Calculated properties

## InVF6 (P-31c)
r2SCAN+U results
compression modulus: 40 GPa

## Sr₂Cu₂SeSF₂ (P4mm)
r²SCAN results
hull distance: 2 meV/atom
cohesive energy: 4.61 eV atom⁻¹
density: 5.36 g cm⁻³

## BaCu₃O₄ (Cmmm), at 600 K
r²SCAN results
cubic anharmonicity of the forces at classical thermal amplitudes as a percentage of the harmonic term: 29
percent of heat-carrying phonon scattering due to four-phonon processes: 15
percent of lattice heat conduction due to interband phonon tunneling: 16

## NiCuTe (F4̄3m), -3% biaxial strain in the (001) plane, other dimensions held
GGA-PBEsol results
wavenumber of the lowest-lying optical phonon at the Brillouin zone centre (negative if imaginary): 140.8 cm^-1

## K₂LiCoCl₆ (P3̄m1)
r2SCAN+U+rVV10 results
computed minimum direct band gap: 2.40 eV

## Hf₅ZnIn₄ (P4/mmm)
r²SCAN results
shear modulus of elasticity: 56.5 GPa
Young modulus: 145 GPa
Poisson ratio: 0.28
density: 11.4 g cm⁻³
incompressibility K: 109 GPa
Ranganathan–Ostoja-Starzewski anisotropy index: 0.53

## Bi₉Sb (Cm)
r2SCAN+rVV10 results
partial DOS of Bi 6s states at EF per eV and Bi atom: 0.008
partial DOS of Bi 6p states at EF per eV and Bi atom: 0.052
partial DOS of Sb 5s states at EF per eV and Sb atom: 0.009
partial DOS of Sb 5p states at EF per eV and Sb atom: 0.054

## Gd₂GeO₅ (100) (P2₁/c)
the study of adsorption in HSE06+D4 (starting from r2SCAN's structures) results
HSE06-D4 adsorption energy of OH: 2.11 eV

## Sc₃RuPd₂Ge₃ (Amm2)
r²SCAN results
computed E_gap: 0.00 eV

## RuAgCu₂ (Pmm2)
LDA results
mean atomic volume: 13.0 Å^3/atom

## tetragonal Cu₂CdSiTe₄ (001) on a cubic C (100) substrate
r2SCAN+rVV10 results
minimum distance across the interface d_min: 1.93 Å

## Cd₂ZnTe₃ (Cc), Co_Zn center
r2SCAN+rVV10 with HSE06 band edges results
number of unpaired electrons in the 0 charge state: 3
number of unpaired electrons in the -1 charge state: 2

## stibnite-type BiSbSe₃, Sn_Sb center
DD-RSH-CAM results
(-/+) thermodynamic transition level above the valence band edge: 0.57 eV
(-/+) thermodynamic transition level below the conduction band edge: 0.70 eV

## Sr₂Cu₅Al₅ (Cmmm)
r²SCAN results
ΔHf: -0.27 eV atom⁻¹

## Pm₂P₃N₇ (C2/c)
r²SCAN results
mean atomic volume: 11.9 Å^3/atom

## tetramanganese nitride (Pm3̄m), +1.5% biaxial strain in the (110) plane
LDA results
computed E_gap: 0.00 eV